DFT results

[r2SCAN+rVV10] orthorhombic MgBi₃ in Imm2, #44: density = 9.00 g/cm³
[r2SCAN+rVV10] amorphous Pb14Te86 oxide (remark: a learned potential made the glass): density = 5.977 g/cm³, Young's modulus = 40.496 GPa, mean coordination of the cations = 4.362, mean bond length = 2.102 Å, formation energy = -1.122 eV/atom
[DFT (PBEsol)] rhombohedral Au₂Zn₃Ga₃ in R32, #155: density = 10.57 g/cm³, mean distance to the nearest neighbour = 2.575 Å, lattice constant a = 7.088 Å, lattice constant c = 8.658 Å, mean distance from the Au site to its 12 nearest neighbours = 2.800 Å
[r2SCAN+U+rVV10] VMoF8 in C2/m: density = 3.25 g/cm³, energy above competing phases = 21 meV/atom
[r2SCAN meta-GGA] tetragonal KBe₄P₃ in P4/mmm, #123: density = 2.22 g/cm³, energy above competing phases = -45 meV/atom, cohesive energy = 3.75 eV/atom
[r2SCAN+rVV10] tetragonal Cd₃Se₄ in P4̄2₁m, #113: density = 5.84 g/cm³, cohesive energy = 2.67 eV/atom
[r2SCAN meta-GGA] tetragonal LaYH₄ in P4/nmm, #129, 2/2 superlattice: density = 4.803 g/cm³, mean distance to the nearest neighbour = 2.324 Å, lattice constant a = 3.807 Å, lattice constant c = 11.06 Å, mean distance from La to its 8 nearest neighbours = 2.425 Å, mean distance from Y to its 8 nearest neighbours = 2.284 Å
[r2SCAN meta-GGA] monoclinic ordered Zr₀.₅Ti₀.₅O₂ in Pc, #7: density = 5.129 g/cm³, mean distance to the nearest neighbour = 1.912 Å, lattice constant a = 4.966 Å, lattice constant b = 4.959 Å, lattice constant c = 5.370 Å, β of the conventional cell = 96.11 °; vs measured: Zr0.5Ti0.5O2 (orthorhombic, Pbcn): density 5.15 g/cm³ (theoretical density from unit cell)
[r2SCAN meta-GGA] orthorhombic HfZrC in Imma, #74: density = 9.20 g/cm³, energy above competing phases = 11 meV/atom, cohesive energy = 7.31 eV/atom, states at Fermi level = 0.31 per eV per atom
[r2SCAN+U] tetragonal SrCuMg₃₀O₃₂ in P4/mmm, #123: density = 3.77 g/cm³, energy above competing phases = 47 meV/atom
[DFT (PBEsol)] Sm2BeO4 in Pna21: density = 7.73 g/cm³
[r2SCAN meta-GGA] tetragonal Ti₃Cu₅Al₂ in P4/mmm, #123: density = 6.263 g/cm³, mean distance to the nearest neighbour = 2.591 Å, lattice constant a = 2.863 Å, lattice constant c = 16.66 Å, mean distance from the Cu site to its first shell of neighbours = 2.712 Å
[r2SCAN+rVV10] amorphous Ge–As–Te–S (10 at.% Ge, 20 at.% As, 48 at.% Te and 22 at.% S) (remark: a learned potential made the glass): density = 4.720 g/cm³, Young's modulus = 17.622 GPa, mean coordination = 2.437, mean bond length = 2.531 Å, formation energy = 0.007 eV/atom
[DFT (PBEsol)] tetragonal Sc₃GeN in P4/mbm, #127: density = 4.58 g/cm³, energy above competing phases = 43 meV/atom, states at Fermi level = 0.75 per eV per atom
[HSE06 hybrid DFT] cubic ordered VCoSi₀.₂₅Ge₀.₇₅ in P4̄3m, #215: density = 7.163 g/cm³, mean distance to the nearest neighbour = 2.336 Å, lattice constant a = 5.416 Å, mean distance from Ge to its 4 nearest neighbours = 2.355 Å, mean distance from Si to its 4 nearest neighbours = 2.317 Å
[r2SCAN meta-GGA] orthorhombic FeNi₂Pd₃ in Cmmm, #65: density = 10.37 g/cm³, energy above competing phases = 57 meV/atom, cohesive energy = 4.45 eV/atom, states at Fermi level = 0.72 per eV per atom